Y12Co5In [Immm] by DFT (r2SCAN) -> convex hull distance ΔE_hull 0.0 meV/atom, crystal binding energy relative to isolated atoms 4.36 eV atom⁻¹, electronic DOS g(EF) 0.68 per eV per atom, γ_bare 28.8 mJ/(mol K²), ρ_calc 5.47 g/cm3
amorphous W64B36 by DFT (r2SCAN) (remark: a learned potential made the glass) -> electronic DOS g(EF) 0.41 per eV per atom, bare Sommerfeld coefficient 1.18 ×10⁻⁴ k_B/K per atom
CdZnO2 [Pna21] by DFT (r2SCAN) -> isochoric molar heat capacity at 50 K 22.0 J/(mol K), isochoric molar heat capacity at 100 K 41.6 J/(mol K), isochoric molar heat capacity at 200 K 68.8 J/(mol K), isochoric molar heat capacity at 298 K 82.4 J/(mol K), isochoric molar heat capacity at 600 K 94.8 J/(mol K), isochoric molar heat capacity at 1000 K 98.0 J/(mol K)
Ba2SrAlO [P4/mmm] by r2SCAN+rVV10 -> convex hull distance ΔE_hull 65 meV/atom, crystal binding energy relative to isolated atoms 3.86 eV atom⁻¹, electronic DOS g(EF) 0.35 per eV per atom, γ_bare 4.15 mJ/(mol K²), ρ_calc 4.39 g/cm3
LuNi [I41/amd] by r2SCAN, harmonic -> ω_upper/ω_lower of the lowest phonon gap (r2SCAN, 1 if none) 1.13, zero-point energy (ZPE) calculated with r2SCAN 22.3 meV/atom, vib. entropy (298 K, r2SCAN) 82.2 J/(mol K)
Mg2InMoO6 [P1] by r2SCAN+U -> isochoric molar heat capacity at 50 K 18 J/(mol K), isochoric molar heat capacity at 100 K 65 J/(mol K), isochoric molar heat capacity at 200 K 146 J/(mol K), isochoric molar heat capacity at 298 K 189 J/(mol K), isochoric molar heat capacity at 600 K 231 J/(mol K), isochoric molar heat capacity at 1000 K 242 J/(mol K)
Sr6PdPt2 [P-31m] by DFT (r2SCAN) -> convex hull distance ΔE_hull 38 meV/atom, crystal binding energy relative to isolated atoms 3.51 eV atom⁻¹, electronic DOS g(EF) 0.47 per eV per atom, γ_bare 9.99 mJ/(mol K²), ρ_calc 4.99 g/cm3, spin-orbit-corrected formation energy per atom -0.562 eV atom⁻¹
Cu2MgSn3S8 [R-3m] by DFT (r2SCAN) -> phonon entropy Sph(50 K) 43 J/(mol K), phonon entropy Sph(100 K) 130 J/(mol K), phonon entropy Sph(200 K) 294 J/(mol K), phonon entropy Sph(298 K) 414 J/(mol K), phonon entropy Sph(600 K) 647 J/(mol K), phonon entropy Sph(1000 K) 822 J/(mol K)
Zr3O [R32] by r2SCAN, quasi-harmonic to first order, at constant pressure, with the electrons' part, if any -> CP (r²SCAN, T = 300 K) 91.2 J/(mol K)
MoRuCo [P63/mmc] by PBEsol+DMFT -> electronic specific heat coefficient Cel/T 5.463 mJ/(mol K²)
ScRh2Sb2 [Pmmn] by DFT (r2SCAN) -> convex hull distance ΔE_hull 96 meV/atom, crystal binding energy relative to isolated atoms 4.74 eV atom⁻¹, electronic DOS g(EF) 0.50 per eV per atom, γ_bare 5.85 mJ/(mol K²), ρ_calc 8.38 g/cm3, spin-orbit-corrected formation energy per atom -0.737 eV atom⁻¹
Nb3V3B4 [Amm2] by DFT (r2SCAN) -> convex hull distance ΔE_hull 30 meV/atom, crystal binding energy relative to isolated atoms 6.56 eV atom⁻¹, electronic DOS g(EF) 0.33 per eV per atom, γ_bare 7.7 mJ/(mol K²), ρ_calc 6.98 g/cm3
LiYPt2Ge2 [P-3m1] by DFT (r2SCAN) -> convex hull distance ΔE_hull 8 meV/atom, crystal binding energy relative to isolated atoms 5.07 eV atom⁻¹, electronic DOS g(EF) 0.47 per eV per atom, γ_bare 6.66 mJ/(mol K²), ρ_calc 9.95 g/cm3, spin-orbit-corrected formation energy per atom -0.922 eV atom⁻¹
Zn2CoTeO6 [C2/c] by r2SCAN+U -> isochoric molar heat capacity at 50 K 28 J/(mol K), isochoric molar heat capacity at 100 K 77 J/(mol K), isochoric molar heat capacity at 200 K 149 J/(mol K), isochoric molar heat capacity at 298 K 189 J/(mol K), isochoric molar heat capacity at 600 K 231 J/(mol K), isochoric molar heat capacity at 1000 K 242 J/(mol K)
Ba2Ge3 [Imm2] by DFT (r2SCAN) -> convex hull distance ΔE_hull 105 meV/atom, crystal binding energy relative to isolated atoms 3.71 eV atom⁻¹, electronic DOS g(EF) 0.45 per eV per atom, γ_bare 5.30 mJ/(mol K²), ρ_calc 5.10 g/cm3
WVS3Se [P3m1], biaxially strained by +0.5% in the (0001) plane by PBEsol+DMFT -> electronic specific heat coefficient Cel/T 12.792 mJ/(mol K²)
CaPdPtAl2 [P4/nmm] by DFT (r2SCAN) -> convex hull distance ΔE_hull 2 meV/atom, crystal binding energy relative to isolated atoms 4.80 eV atom⁻¹, electronic DOS g(EF) 0.45 per eV per atom, γ_bare 5.35 mJ/(mol K²), ρ_calc 7.01 g/cm3, spin-orbit-corrected formation energy per atom -0.980 eV atom⁻¹
Ti2AlN [R-3m] by PBEsol+DMFT -> electronic specific heat coefficient Cel/T 5.452 mJ/(mol K²); vs measured: Ti2AlN (MAX phase, P63/mmc): Sommerfeld coefficient = 5.92 mJ/(mol K²) (low-temperature heat capacity)
Cu10Sn3 with 10 of 20 Cu atoms replaced by Pt and 2 of 6 Sn atoms by Ga by DFT (r2SCAN) (remark: it fails the test of stability) -> relative volume change upon formation from the pure elements -6.91 %, formation energy (E_form) -0.3039 eV/atom, energy above the convex hull of competing phases 0.0968 eV/atom
Sc3Au2Hg3 [P-62m] by DFT (r2SCAN) -> convex hull distance ΔE_hull 0.0 meV/atom, crystal binding energy relative to isolated atoms 3.13 eV atom⁻¹, electronic DOS g(EF) 0.70 per eV per atom, γ_bare 13.28 mJ/(mol K²), ρ_calc 11.38 g/cm3, spin-orbit-corrected formation energy per atom -0.656 eV atom⁻¹
HfFeRuSn [F-43m] by DFT (r2SCAN) -> phonon entropy Sph(50 K) 8.0 J/(mol K), phonon entropy Sph(100 K) 36.8 J/(mol K), phonon entropy Sph(200 K) 89.2 J/(mol K), phonon entropy Sph(298 K) 125.6 J/(mol K), phonon entropy Sph(600 K) 193.2 J/(mol K), phonon entropy Sph(1000 K) 243.6 J/(mol K)
K3Be2Cl8 [R-3m] by r2SCAN+rVV10 -> convex hull distance ΔE_hull 78 meV/atom, crystal binding energy relative to isolated atoms 3.46 eV atom⁻¹, electronic DOS g(EF) 0.97 per eV per atom, γ_bare 29.6 mJ/(mol K²), ρ_calc 2.18 g/cm3
Nb2PdTe4 [C2/m] by PBEsol+DMFT -> electronic specific heat coefficient Cel/T 11.340 mJ/(mol K²)
Ni2Pt [C2/m] by DFT (r2SCAN) -> convex hull distance ΔE_hull 9 meV/atom, crystal binding energy relative to isolated atoms 5.09 eV atom⁻¹, electronic DOS g(EF) 1.21 per eV per atom, γ_bare 8.58 mJ/(mol K²), ρ_calc 14.03 g/cm3, spin-orbit-corrected formation energy per atom -0.089 eV atom⁻¹
MnFeCo6 [Pmmm] by PBEsol+DMFT -> electronic specific heat coefficient Cel/T 77.152 mJ/(mol K²)
CrMn2Fe4 [P1] by DFT (r2SCAN) -> convex hull distance ΔE_hull 85 meV/atom, crystal binding energy relative to isolated atoms 4.00 eV atom⁻¹, electronic DOS g(EF) 0.54 per eV per atom, γ_bare 8.96 mJ/(mol K²), ρ_calc 7.36 g/cm3
Ta4NbGeB2 [I4/mcm] by DFT (r2SCAN) -> convex hull distance ΔE_hull 2 meV/atom, crystal binding energy relative to isolated atoms 7.48 eV atom⁻¹, electronic DOS g(EF) 0.29 per eV per atom, γ_bare 5.36 mJ/(mol K²), ρ_calc 13.32 g/cm3, spin-orbit-corrected formation energy per atom -0.666 eV atom⁻¹
Li8Hg3 [R-3m] by DFT (r2SCAN) -> convex hull distance ΔE_hull 4 meV/atom, crystal binding energy relative to isolated atoms 1.57 eV atom⁻¹, electronic DOS g(EF) 0.36 per eV per atom, γ_bare 9.5 mJ/(mol K²), ρ_calc 5.77 g/cm3, spin-orbit-corrected formation energy per atom -0.329 eV atom⁻¹
NaYSiS4 [P21] by DFT (r2SCAN) -> isochoric molar heat capacity at 50 K 42.7 J/(mol K), isochoric molar heat capacity at 100 K 91.7 J/(mol K), isochoric molar heat capacity at 200 K 136.5 J/(mol K), isochoric molar heat capacity at 298 K 153.3 J/(mol K), isochoric molar heat capacity at 600 K 168.7 J/(mol K), isochoric molar heat capacity at 1000 K 172.2 J/(mol K)
BaEuCu2P2 [P-3m1] by DFT (r2SCAN) -> convex hull distance ΔE_hull 2 meV/atom, crystal binding energy relative to isolated atoms 4.08 eV atom⁻¹, electronic DOS g(EF) 0.36 per eV per atom, γ_bare 5.04 mJ/(mol K²), ρ_calc 6.22 g/cm3
Sc2AgSn [Fm-3m] by DFT (r2SCAN) -> convex hull distance ΔE_hull 73 meV/atom, crystal binding energy relative to isolated atoms 4.05 eV atom⁻¹, electronic DOS g(EF) 0.49 per eV per atom, γ_bare 4.64 mJ/(mol K²), ρ_calc 6.21 g/cm3, spin-orbit-corrected formation energy per atom -0.506 eV atom⁻¹
Sc6Ga2CO [Fm-3m] by DFT (r2SCAN) -> convex hull distance ΔE_hull 0.0 meV/atom, crystal binding energy relative to isolated atoms 5.28 eV atom⁻¹, electronic DOS g(EF) 0.44 per eV per atom, γ_bare 10.4 mJ/(mol K²), ρ_calc 4.26 g/cm3